DFT results

Ba2SrAg3O6 (P4/mmm) by r2SCAN -> main component V_zz of the EFG tensor at Ba 10.2 ×10²¹ V/m², asymmetry parameter η of the Ba EFG tensor 0.00, magnitude of the Ba quadrupole coupling constant 58.3 MHz, highest NQR transition frequency for Ba 29.2 MHz, main component V_zz of the EFG tensor at Sr -3.69 ×10²¹ V/m², asymmetry parameter η of the Sr EFG tensor 0.00
BaPbSn2Te4 (P2/m) by r2SCAN+rVV10 -> main component V_zz of the EFG tensor at Ba -1.65 ×10²¹ V/m², asymmetry parameter η of the Ba EFG tensor 0.31, magnitude of the Ba quadrupole coupling constant 9.43 MHz, highest NQR transition frequency for Ba 4.79 MHz, main component V_zz of the EFG tensor at Pb -2.75 ×10²¹ V/m², asymmetry parameter η of the Pb EFG tensor 0.84
Sr2Cu3AgAs4 (P-4m2) by r2SCAN -> main component V_zz of the EFG tensor at Sr 1.43 ×10²¹ V/m², asymmetry parameter η of the Sr EFG tensor 0.01, magnitude of the Sr quadrupole coupling constant 10.6 MHz, highest NQR transition frequency for Sr 1.76 MHz, main component V_zz of the EFG tensor at Ag 0.28 ×10²¹ V/m², asymmetry parameter η of the Ag EFG tensor 0.00
K3HfS3 (C2/m) by r2SCAN+rVV10 -> main component V_zz of the EFG tensor at Hf -14.3 ×10²¹ V/m², asymmetry parameter η of the Hf EFG tensor 0.08, magnitude of the Hf quadrupole coupling constant 1164 MHz, highest NQR transition frequency for Hf 249 MHz
SrCd2As2 (P-3m1) by r2SCAN+rVV10 -> main component V_zz of the EFG tensor at Sr 0.33 ×10²¹ V/m², asymmetry parameter η of the Sr EFG tensor 0.00, magnitude of the Sr quadrupole coupling constant 2.46 MHz, highest NQR transition frequency for Sr 0.410 MHz, main component V_zz of the EFG tensor at Cd 1.94 ×10²¹ V/m², asymmetry parameter η of the Cd EFG tensor 0.00
CsAgZnI4 (P21/m) by r2SCAN+rVV10 -> main component V_zz of the EFG tensor at Cs -1.93 ×10²¹ V/m², asymmetry parameter η of the Cs EFG tensor 0.13, magnitude of the Cs quadrupole coupling constant 0.160 MHz, highest NQR transition frequency for Cs 0.034 MHz, main component V_zz of the EFG tensor at Ag -6.71 ×10²¹ V/m², asymmetry parameter η of the Ag EFG tensor 0.97
Pd2CuAg5 (Pbam) by r2SCAN -> main component V_zz of the EFG tensor at Pd -0.63 ×10²¹ V/m², asymmetry parameter η of the Pd EFG tensor 0.27, magnitude of the Pd quadrupole coupling constant 9.99 MHz, highest NQR transition frequency for Pd 2.95 MHz, main component V_zz of the EFG tensor at Cu 2.22 ×10²¹ V/m², asymmetry parameter η of the Cu EFG tensor 0.13
MgZrCr (P4/nmm) by r2SCAN -> main component V_zz of the EFG tensor at Mg -1.10 ×10²¹ V/m², asymmetry parameter η of the Mg EFG tensor 0.00, magnitude of the Mg quadrupole coupling constant 5.31 MHz, highest NQR transition frequency for Mg 1.59 MHz, main component V_zz of the EFG tensor at Zr -3.23 ×10²¹ V/m², asymmetry parameter η of the Zr EFG tensor 0.00
La2Ni3P4 (P-4m2) by r2SCAN -> main component V_zz of the EFG tensor at La -1.87 ×10²¹ V/m², asymmetry parameter η of the La EFG tensor 0.28, magnitude of the La quadrupole coupling constant 9.30 MHz, highest NQR transition frequency for La 1.98 MHz
LaNi2Sn (Pnma) by r2SCAN -> main component V_zz of the EFG tensor at La 3.71 ×10²¹ V/m², asymmetry parameter η of the La EFG tensor 0.64, magnitude of the La quadrupole coupling constant 18.5 MHz, highest NQR transition frequency for La 3.78 MHz, main component V_zz of the EFG tensor at Ni 4.70 ×10²¹ V/m², asymmetry parameter η of the Ni EFG tensor 0.46
Ho2ZnS4 (Pnma) by r2SCAN -> main component V_zz of the EFG tensor at Zn -1.49 ×10²¹ V/m², asymmetry parameter η of the Zn EFG tensor 0.77, magnitude of the Zn quadrupole coupling constant 4.39 MHz, highest NQR transition frequency for Zn 1.21 MHz
BaGa2Sb2 (R-3m) by r2SCAN+rVV10 -> main component V_zz of the EFG tensor at Ga -5.49 ×10²¹ V/m², asymmetry parameter η of the Ga EFG tensor 0.00, magnitude of the Ga quadrupole coupling constant 22.7 MHz, highest NQR transition frequency for Ga 11.4 MHz, main component V_zz of the EFG tensor at Sb -16.3 ×10²¹ V/m²
TlAg2RhF6 (R-3) by r2SCAN -> main component V_zz of the EFG tensor at F 13.2 ×10²¹ V/m², asymmetry parameter η of the F EFG tensor 0.28
TlPbCuBr4 (P2_1/m) by r2SCAN+rVV10 -> main component V_zz of the EFG tensor at Tl -8.04 ×10²¹ V/m², asymmetry parameter η of the Tl EFG tensor 0.56, main component V_zz of the EFG tensor at Pb 15.2 ×10²¹ V/m², asymmetry parameter η of the Pb EFG tensor 0.66, main component V_zz of the EFG tensor at Cu 1.15 ×10²¹ V/m², asymmetry parameter η of the Cu EFG tensor 0.67
Co2AlB2 (Cmmm) by r2SCAN -> main component V_zz of the EFG tensor at Co 4.90 ×10²¹ V/m², asymmetry parameter η of the Co EFG tensor 0.07, magnitude of the Co quadrupole coupling constant 49.8 MHz, highest NQR transition frequency for Co 10.7 MHz, main component V_zz of the EFG tensor at Al -0.72 ×10²¹ V/m², asymmetry parameter η of the Al EFG tensor 0.93
Ca3Pa2MgP6 (C2/m) by r2SCAN -> main component V_zz of the EFG tensor at Pa 6.72 ×10²¹ V/m², asymmetry parameter η of the Pa EFG tensor 0.19, main component V_zz of the EFG tensor at Mg 0.22 ×10²¹ V/m², asymmetry parameter η of the Mg EFG tensor 0.15, magnitude of the Mg quadrupole coupling constant 1.06 MHz, highest NQR transition frequency for Mg 0.317 MHz
Pd5Al (P-62m) by r2SCAN -> main component V_zz of the EFG tensor at Al 0.05 ×10²¹ V/m², asymmetry parameter η of the Al EFG tensor 0.00, magnitude of the Al quadrupole coupling constant 0.176 MHz, highest NQR transition frequency for Al 0.053 MHz
Sr2Pt3Zn4Ga (P-4m2) by r2SCAN -> main component V_zz of the EFG tensor at Sr 2.82 ×10²¹ V/m², asymmetry parameter η of the Sr EFG tensor 0.43, magnitude of the Sr quadrupole coupling constant 20.8 MHz, highest NQR transition frequency for Sr 3.42 MHz, main component V_zz of the EFG tensor at Ga -2.01 ×10²¹ V/m², asymmetry parameter η of the Ga EFG tensor 0.00
MgV4O8 (C2) by r2SCAN+U -> main component V_zz of the EFG tensor at Mg 0.61 ×10²¹ V/m², asymmetry parameter η of the Mg EFG tensor 0.29, magnitude of the Mg quadrupole coupling constant 2.95 MHz, highest NQR transition frequency for Mg 0.871 MHz
SrPdSn2 (R-3m) by r2SCAN -> main component V_zz of the EFG tensor at Sr 1.38 ×10²¹ V/m², asymmetry parameter η of the Sr EFG tensor 0.00, magnitude of the Sr quadrupole coupling constant 10.2 MHz, highest NQR transition frequency for Sr 1.70 MHz, main component V_zz of the EFG tensor at Pd 3.08 ×10²¹ V/m², asymmetry parameter η of the Pd EFG tensor 0.00
CsNp(PO4)2 (P-3) by r2SCAN+U -> main component V_zz of the EFG tensor at Cs 8.75 ×10²¹ V/m², asymmetry parameter η of the Cs EFG tensor 0.00, magnitude of the Cs quadrupole coupling constant 0.726 MHz, highest NQR transition frequency for Cs 0.155 MHz, main component V_zz of the EFG tensor at P -5.07 ×10²¹ V/m², asymmetry parameter η of the P EFG tensor 0.00
Zr3PtAl3Ge2 (P-62m) by r2SCAN -> main component V_zz of the EFG tensor at Zr -2.49 ×10²¹ V/m², asymmetry parameter η of the Zr EFG tensor 0.53, magnitude of the Zr quadrupole coupling constant 10.6 MHz, highest NQR transition frequency for Zr 3.02 MHz, main component V_zz of the EFG tensor at Al -1.76 ×10²¹ V/m², asymmetry parameter η of the Al EFG tensor 0.06
La2Co4GaGe3 (P-4m2) by r2SCAN -> main component V_zz of the EFG tensor at La 3.60 ×10²¹ V/m², asymmetry parameter η of the La EFG tensor 0.41, magnitude of the La quadrupole coupling constant 18.0 MHz, highest NQR transition frequency for La 3.78 MHz, main component V_zz of the EFG tensor at Ga -6.01 ×10²¹ V/m², asymmetry parameter η of the Ga EFG tensor 0.04
LaCo2Ga5 (Immm) by r2SCAN -> main component V_zz of the EFG tensor at La 10.0 ×10²¹ V/m², asymmetry parameter η of the La EFG tensor 0.16, magnitude of the La quadrupole coupling constant 49.9 MHz, highest NQR transition frequency for La 10.7 MHz, main component V_zz of the EFG tensor at Co -0.95 ×10²¹ V/m², asymmetry parameter η of the Co EFG tensor 0.77
C22H24N2O6 (P-1) by r2SCAN+rVV10 -> main component V_zz of the EFG tensor at N -6.83 ×10²¹ V/m², asymmetry parameter η of the N EFG tensor 0.05, magnitude of the N quadrupole coupling constant 3.38 MHz, highest NQR transition frequency for N 2.58 MHz
TaPt3 (Pmmn) by r2SCAN -> main component V_zz of the EFG tensor at Ta 10.6 ×10²¹ V/m², asymmetry parameter η of the Ta EFG tensor 0.17, magnitude of the Ta quadrupole coupling constant 812 MHz, highest NQR transition frequency for Ta 174 MHz
HfTaSn (I4/mmm) by r2SCAN -> main component V_zz of the EFG tensor at Hf -18.4 ×10²¹ V/m², asymmetry parameter η of the Hf EFG tensor 0.00, magnitude of the Hf quadrupole coupling constant 1498 MHz, highest NQR transition frequency for Hf 321 MHz, main component V_zz of the EFG tensor at Ta -16.1 ×10²¹ V/m², asymmetry parameter η of the Ta EFG tensor 0.08
Cd2ZrF8·6H2O (C2/c) by r2SCAN+rVV10 -> main component V_zz of the EFG tensor at Cd -8.21 ×10²¹ V/m², asymmetry parameter η of the Cd EFG tensor 0.63, main component V_zz of the EFG tensor at Zr 6.16 ×10²¹ V/m², asymmetry parameter η of the Zr EFG tensor 0.00, magnitude of the Zr quadrupole coupling constant 26.2 MHz, highest NQR transition frequency for Zr 7.86 MHz
Ca3Y3AgTe8 (R-3m) by r2SCAN+rVV10 -> main component V_zz of the EFG tensor at Y 4.30 ×10²¹ V/m², asymmetry parameter η of the Y EFG tensor 0.14
NH4Sn(SO4)F (P21/c) by r2SCAN+rVV10 -> main component V_zz of the EFG tensor at N 0.27 ×10²¹ V/m², asymmetry parameter η of the N EFG tensor 0.71, magnitude of the N quadrupole coupling constant 0.132 MHz, highest NQR transition frequency for N 0.123 MHz, main component V_zz of the EFG tensor at Sn -25.3 ×10²¹ V/m², asymmetry parameter η of the Sn EFG tensor 0.11
Cs3MoF6 (Fm-3m) by r2SCAN+U -> main component V_zz of the EFG tensor at Mo 0.00 ×10²¹ V/m², main component V_zz of the EFG tensor at F 5.71 ×10²¹ V/m², asymmetry parameter η of the F EFG tensor 0.00
Li2LaInO4 (I-42m) by r2SCAN -> main component V_zz of the EFG tensor at Li 0.37 ×10²¹ V/m², asymmetry parameter η of the Li EFG tensor 0.00, magnitude of the Li quadrupole coupling constant 0.354 MHz, highest NQR transition frequency for Li 0.177 MHz, main component V_zz of the EFG tensor at La 6.11 ×10²¹ V/m², asymmetry parameter η of the La EFG tensor 0.00